{"compound": "Hf2TiRu3Fe3Ge3", "space_group": "Imm2", "method": "SevenNet-0 (machine-learned potential)", "unit cell volume (24 atoms) [Å³]": 338.2}
{"compound": "PbThI6", "space_group": "P-31c", "method": "r2SCAN+rVV10", "unit cell volume [Å³]": 709.8, "number of atoms in the cell": 16}
{"compound": "BeSe2O5", "space_group": "C2/c", "method": "r2SCAN+rVV10", "unit cell volume [Å³]": 462.1, "number of atoms in the cell": 32, "volume per atom [Å³]": 14.44}
{"compound": "strontium platinum silicide (Sr2Pt2Si)", "space_group": "No. 15", "method": "r2SCAN+rVV10", "unit cell volume (Z = 4) [Å³]": 454.0}
{"compound": "intermetallic V3W5", "space_group": "No. 123", "method": "r²SCAN", "unit cell volume [Å³]": 118.4, "number of atoms in the cell": 8}
{"compound": "tantalum iridium silicide (Ta6IrSi)", "space_group": "No. 200", "method": "r²SCAN", "unit cell volume (Z = 1) [Å³]": 134.6}
{"compound": "CdHg3STe3", "space_group": "No. 38", "method": "r²SCAN", "unit cell volume [Å³]": 527.3, "number of atoms in the cell": 16}
{"compound": "Ru3Pd3Al5Sn", "space_group": "Cmm2", "method": "MACE-MPA-0 (machine-learned potential)", "unit cell volume (Z = 2) [Å³]": 348.8}
{"compound": "ordered PbSe0.5Te0.5", "space_group": "No. 31", "method": "HSE", "unit cell volume [Å³]": 259.5, "number of atoms in the cell": 8}
{"compound": "Ag2AuCu5", "space_group": "Cmmm", "method": "GAM", "unit cell volume [Å³]": 241.8, "number of formula units Z": 2}
{"compound": "Zn4S2SeTe", "space_group": "No. 40", "method": "Stillinger-Weber (force field)", "unit cell volume [Å³]": 733.1, "number of atoms in the cell": 32}
{"compound": "copper nickel oxide (CuNiO2)", "space_group": "No. 47", "method": "HSE", "remark": "doubtful: it relaxed to a cell whose proportions differ from the given one's by over 8%", "unit cell volume [Å³]": 37.50, "number of formula units Z": 1, "volume per atom [Å³]": 9.376}
{"compound": "CoNiGeSi", "space_group": "No. 31", "method": "GGA-PBE", "unit cell volume (Z = 2) [Å³]": 101.6}
{"compound": "La2S2HF", "space_group": "No. 51", "method": "r²SCAN", "unit cell volume (Z = 2) [Å³]": 227.6}
{"compound": "intermetallic ZrTiZnGa", "space_group": "No. 22", "method": "PET-MAD-S 1.6 (machine-learned potential)", "unit cell volume [Å³]": 270.7, "number of atoms in the cell": 16, "volume per atom [Å³]": 16.92}
{"compound": "manganese nickel molybdenum oxide (MnNiMo2O8)", "space_group": "No. 12", "method": "PBE+U", "unit cell volume (48 atoms) [Å³]": 636.5}
{"compound": "lanthanum indium selenide (LaInSe3)", "space_group": "No. 62", "method": "r2SCAN+rVV10", "unit cell volume (Z = 4) [Å³]": 527.8}
{"compound": "Rb2NpI4Br2", "space_group": "No. 12", "method": "r2SCAN+U", "unit cell volume (Z = 2) [Å³]": 782.1}
{"compound": "NaSrZrBiO6", "space_group": "No. 216", "method": "MS0", "unit cell volume [Å³]": 568.9, "number of formula units Z": 4}
{"compound": "Sc2ZrAuCu2Al3", "space_group": "Amm2", "method": "r2SCAN+SOC", "unit cell volume (Z = 2) [Å³]": 310.3}
{"compound": "sodium tin nitride (NaSnN)", "space_group": "No. 186", "method": "vdW-DF-cx", "unit cell volume (6 atoms) [Å³]": 106.2}
{"compound": "Ti2Sn6Ge2O5", "space_group": "No. 4", "method": "r²SCAN", "unit cell volume [Å³]": 659.1, "number of atoms in the cell": 30}
{"compound": "intermetallic Ca2Ni2Ga", "space_group": "No. 12", "method": "HSE", "unit cell volume [Å³]": 197.7, "number of atoms in the cell": 10}
{"compound": "Sn3PbCl4I4", "space_group": "No. 1", "method": "rVV10", "remark": "doubtful: it relaxed to a cell whose proportions differ from the given one's by over 8%", "unit cell volume [Å³]": 424.4, "number of atoms in the cell": 12}